Calculated properties

With HSE06 + SOC, we obtain for electron carriers in ullmannite-type BiIrTe a largest ratio of power factor to scattering time at 300 K of 20 ×10¹⁰ W/(m K² s), a largest ratio of power factor to scattering time at 600 K of 61 ×10¹⁰ W/(m K² s) and a largest ratio of power factor to scattering time at 900 K of 100 ×10¹⁰ W/(m K² s). With r2SCAN + SOC, we obtain for electron carriers in Mg3Ga2Se6 [R3] a largest ratio of power factor to scattering time at 300 K of 2.0 ×10¹⁰ W/(m K² s), a largest ratio of power factor to scattering time at 600 K of 5.3 ×10¹⁰ W/(m K² s) and a largest ratio of power factor to scattering time at 900 K of 9.1 ×10¹⁰ W/(m K² s). Calculations on holes in In4GeSb2Te [I-42m] with HSE06 + SOC yield a peak thermoelectric power factor per relaxation time at 600 K for a thermopower magnitude of 100 μV/K or more of 14 ×10¹⁰ W/(m K² s) and a peak thermoelectric power factor per relaxation time at 900 K for a thermopower magnitude of 100 μV/K or more of 31 ×10¹⁰ W/(m K² s). Calculations on electron carriers in Ca3Al2N4 [C2/c] with r2SCAN + SOC yield a largest ratio of power factor to scattering time at 300 K of 5.5 ×10¹⁰ W/(m K² s), a largest ratio of power factor to scattering time at 600 K of 14 ×10¹⁰ W/(m K² s) and a largest ratio of power factor to scattering time at 900 K of 24 ×10¹⁰ W/(m K² s).